## LiC3I [P3]
r²SCAN+rVV10 results
total spin moment per formula unit: 0.00 μB

## LiCuO$_{2}$ [I4$_{1}$/a, #88]
HSEsol results
total spin moment per formula unit: 0.00 μB

## Na$_{2}$Li$_{9}$MgGeV$_{11}$O$_{36}$ [P1, #1]
DFT (r2SCAN) results
magnetic moment: 0.00 μB per formula unit

## Sb$_{2}$TeSe$_{2}$ [R$\bar{3}$m, #166]
vdW-DF-cx results
magnetic moment: 0.00 μB/formula unit

## CrThN$_{2}$ [P4/nmm, #129]
DFT (r2SCAN) results
total magnetic moment: 0.00 μB/formula unit

## LaY$_{35}$UMo$_{5}$O$_{72}$ [P1, #1]
DFT (PBEsol) results
total magnetization per formula unit: 0.00 μB

## Nb$_{2}$PdSn [Fm$\bar{3}$m, #225]
r²SCAN+rVV10 results
net moment per formula unit: 0.00 μB

## Sc2Mn3RuSi4 [C222]
DFT (LDA) results
remark: another spin order may be lower
total spin moment: 6.60 μB per formula unit

## BiRhSe [P2$_{1}$3, #198]
DFT (r2SCAN) results
total spin moment: 0.00 μB/formula unit

## SrSb$_{4}$ [Im$\bar{3}$m, #229]
r²SCAN+rVV10 results
total magnetic moment: 0.00 μB per formula unit

## Rb$_{3}$Ni$_{6}$S$_{8}$ [Amm2, #38]
r²SCAN+rVV10 results
remark: the magnetic order is undecided
total spin moment: 0.93 μB/formula unit

## K$_{2}$InTiCl$_{6}$ [R$\bar{3}$, #148]
DFT (PBEsol) results
remark: another spin order may be lower
total magnetic moment: 1.0 μB/formula unit

## Fe$_{2}$As (diiron arsenide) [P4/nmm, #129]
B3LYP results
remark: in its own antiferromagnetic order
net magnetic moment: 0.00 μB/formula unit

## Fe$_{2}$Pt$_{2}$Ni$_{5}$ [C2/m, #12]
DFT (PBEsol) results
total magnetic moment: 9.48 μB/formula unit

## Be4AlAsSe4 [I-4]
DFT (r2SCAN) results
total spin moment: 0.00 μB/formula unit

## CoFe$_{2}$Ni$_{5}$ [Cmmm, #65]
OFR2 results
remark: another spin order may be lower
magnetic moment: 10.47 μB/formula unit

## elpasolite Cs2KInF6 [Fm-3m]
DFT (r2SCAN) results
magnetic moment: 0.00 μB/formula unit

## Y$_{5}$GaSe$_{5}$ [C2/m, #12]
r²SCANh results
total magnetic moment: 0.00 μB per formula unit

## monoclinic lanthanum orthoborate
DFT (PBE) results
net moment per formula unit: 0.00 μB

## Cu$_{15}$ZnAl$_{4}$ [P4/mmm, #123]
DFT (r2SCAN) results
magnetic moment: 0.00 μB/formula unit

## V$_{18}$Te$_{17}$ [P$\bar{6}$m2, #187]
r²SCAN+rVV10 results
total magnetic moment: 0.00 μB per formula unit

## TaRh$_{6}$In$_{5}$ [Cmmm, #65]
DFT (r2SCAN) results
total spin moment per formula unit: 0.00 μB

## Rb4SrO2(O2) [Cccm]
hybrid DFT (HSE06) results
total spin moment per formula unit: 0.00 μB

## KSnSb [P6$_{3}$mc, #186]
DFT (r2SCAN) results
total magnetic moment: 0.00 μB/formula unit

## ZrTiInN [P6$_{3}$mc, #186]
DFT (r2SCAN) results
net moment: 0.00 μB/formula unit

## Li$_{2}$SnGeS$_{4}$ [Cm, #8]
r²SCAN+rVV10 results
magnetic moment: 0.00 μB/formula unit

## K$_{3}$Fe$_{2}$ZnF$_{9}$ [P4/mmm, #123]
DFT (r2SCAN) results
total magnetization per formula unit: 0.00 μB

## OsAs$_{2}$Se [P2$_{1}$/c, #14]
DFT (PBEsol) results
magnetic moment: 0.00 μB/formula unit

## BaHgO$_{2}$ [Pnnm, #58]
r²SCANh results
total magnetic moment per formula unit: 0.00 μB

## Co$_{2}$BO$_{3}$F [Pnma, #62]
PBE+U results
total magnetic moment: 0.00 μB per formula unit

## pyrite-type copper diselenide
DFT (r2SCAN) results
magnetic moment: 0.00 μB per formula unit

## Ti$_{4}$N$_{5}$ [P$\bar{1}$, #2]
DFT (r2SCAN) results
magnetic moment per formula unit: 0.00 μB